First-principles data

HfTi₃Si₄ in Pmmm by DFT-PBEsol → conventional cell volume 119.0 Å³, number of formula units Z 1
Sr₂Cu₂Cr₂TeS₅ in Pm by HSEsol → cell volume V 240.3 Å³, number of formula units Z 1
Cu3As in Pm-3m by DFT-HSE06 → volume of the unit cell (Z = 1) 96.92 Å³
cubic perovskite SrNbO3 in Pm-3m by DFT-r2SCAN → conventional cell volume 65.83 Å³, number of atoms in the cell 5
o-SiP by PBE0 → unit cell volume 1116 Å³, number of atoms in the cell 48, volume per atom 23.26 Å³
PbZn₅Se₃Te₃ in P3m1 by r2SCAN+rVV10 → unit cell volume (Z = 1) 327.9 Å³
Cd₂MnTe₃ in P3m1 by DFT-r2SCAN → conventional cell volume 203.9 Å³, number of formula units Z 1, volume per atom 33.99 Å³
Cs₂HgSnS₄ in Pbca by r2SCAN+rVV10 → volume of the conventional unit cell 2163 Å³, number of atoms in the cell 64
KAu₂P₂ in I4/mmm by BEEF-vdW → unit-cell volume 210.5 Å³, number of atoms in the cell 10
ScAlZrSe₅ in P1̄ by r2SCAN+rVV10 → cell volume V (Z = 2) 411.7 Å³, volume per atom 25.73 Å³
Li2VNbSe6 in P4/m by DFT-PBEsol → cell volume V (Z = 1) 209.8 Å³, volume per atom 20.98 Å³
KBiZrS₄ in P1̄ by r2SCAN+rVV10 → unit cell volume (14 atoms) 391.7 Å³
KLaRu2O6 in Imm2 by DFT-r2SCAN → conventional cell volume 243.1 Å³, number of formula units Z 2
ZrMoN₂ in P3̄m1 by DFT-PBEsol → cell volume (Z = 1) 43.34 Å³
Ba₃Ti₂O₇ in I4/mmm by DFT-PBEsol → unit cell volume 335.1 Å³, number of atoms in the cell 24
KYS₂ in R3̄m by DFT-PBE → unit cell volume (hexagonal axes) 312.5 Å³, number of formula units Z 3
Li₄HgSb₂ in R3̄m by DFT-PBEsol → unit cell volume (hexagonal axes, Z = 3) 531.7 Å³
SrPtGa6 in P4/mmm by DFT-r2SCAN → volume of the unit cell (8 atoms) 155.1 Å³, volume per atom 19.39 Å³
Y₃Cu₂Ag in P4/mmm by DFT-r2SCAN → cell volume 130.6 Å³, number of atoms in the cell 6
Cu3Au3Nb2Se8 in R3m by DFT-HSE06 → volume of the unit cell (hexagonal axes) 1247 Å³, number of formula units Z 3
Sc2HfSe4 in I4/mmm by DFT-PBEsol → cell volume V (14 atoms) 298.9 Å³
In₂AlSe₄ in P4̄2c by MS-PBEl → unit-cell volume (Z = 2) 422.0 Å³
Ti₆N₅ in C2/m by DFT-r2SCAN → volume of the unit cell 226.8 Å³, number of formula units Z 2
MgTiCuPt in F4̄3m by DFT-r2SCAN → cell volume (16 atoms) 240.1 Å³, volume per atom 15.01 Å³